Computed values

SnSi7 (space group P-4m2) by PBEsol → cell volume V 172.8 Å³, number of formula units Z 1, volume per atom 21.61 Å³
Li4Se3S (space group P3m1) by r2SCAN → cell volume V 149.7 Å³, number of atoms in the cell 8
Au2Ag3In (space group P-6m2) by PBEsol → unit cell volume 106.2 Å³, number of atoms in the cell 6
KNbS2 (space group P-6m2) by r²SCAN+rVV10 → unit cell volume 79.20 Å³, number of formula units Z 1, volume per atom 19.80 Å³